gold difluoride (AuF₂) [Immm] by r2SCAN+rVV10 shifted to the HSE06 gap → refractive index at 589 nm (along a) 3.25, refractive index at 589 nm (along b) 1.68, refractive index at 589 nm (along c) 1.82
Rb₃AuGe₄ [Pmmn] by DFT-r2SCAN → highest polar longitudinal frequency 264 cm-1
Cu₂NiSnO₄ [P2/m] by r2SCAN+U → distance to the next valence band of its spin 0.06 eV
BaAuF [Cmcm] by r2SCAN+rVV10 → resistivity times mean free path along worst axis 881 ×10⁻¹⁶ Ω m²
Pb₃ZrTi₂O₉ [Pmm2], Mn_Zr, in the growth limit that most favours this defect by r2SCAN with HSE06 band edges (remark: further charges may be stable) → formation energy with Fermi level in mid gap 0.27 eV
BaSrIn2Al2 [P4mm] by PET-OMat-S (machine-learned potential) → volume 30.7 Å³/atom
RbTl₃Br₄ [Cmmm] by r2SCAN+rVV10 shifted to the HSE06 gap → onset of direct absorption at 1 per μm 3.18 eV, calculated onset above band gap 0.09 eV, onset of direct absorption at 10 per μm 4.03 eV, direct absorption at 589 nm 0.00 per μm, efficiency of an ideal solar cell 0.5 μm thick by direct absorption 2.8 %
Sr₂LaTaN₄ [Pmn2₁], electron transport by HSE06 with spin–orbit coupling → Seebeck coefficient at 900 K (doping 1e+18 per cm³) -662 μV/K, Seebeck coefficient at 900 K (doping 1e+19 per cm³) -464 μV/K, Seebeck coefficient at 900 K (doping 1e+20 per cm³) -270 μV/K, Seebeck coefficient at 900 K (doping 1e+21 per cm³) -99 μV/K